We ran r2SCAN on the amorphous-SiO2/mostly crystalline HfO2 interface with an oxide layer of Dy and Ta in a 50:50 ratio (remark: a learned potential made the glass) and found that its threshold shift is -0.116 V, its added thickness is 2.893 Å and its energy per cation from its crystalline oxide is -0.010 eV.

When Tl3PaU2Te6 (C2/m) is calculated with r²SCAN+rVV10, the states at the Fermi level is 0.26 per eV per atom.

When Ti5In2O12 (C2/m) is calculated with r2SCAN, the energy of formation is -2.88 eV per atom.

We ran r²SCAN+U on MoCoBa2O6 (Fm-3m) (at 300 K) and found that its lattice thermal conductivity is 5.7 W/(m K), its isotopically pure lattice thermal conductivity is 5.8 W/(m K), its lattice thermal conductivity in 100 nm grains is 4.1 W/(m K), its lattice thermal diffusivity is 2.3 mm²/s, its isochoric heat capacity is 2.54 MJ/(m³ K) and its heat capacity weighted anharmonic linewidth percent of frequency is 1.8.

When Au3Pt2Pd2 (C2/m) is calculated with r2SCAN, the states at the Fermi level per eV per atom of its element (Pd 4d) is 0.69, the states at the Fermi level per eV per atom of its element (Pt 5d) is 1.11 and the states at the Fermi level per eV per atom of its element (Au 5d) is 0.15.

We ran GLLB-SC on AgGaS2 (P3m1) (+3% uniaxial strain along [11-20], other dimensions held) and found that its hole mass (harmonic mean over directions) is 0.643 m_e.

When a (11-20) slab of Ag2PdBa (R-3m) (9.3 Å film) is calculated with HSE06, the work function is 3.25 eV.

When SnTiCu2Cs2O6 (P2/c) is calculated with r²SCAN+rVV10, the net moment is 0.00 μB per atom.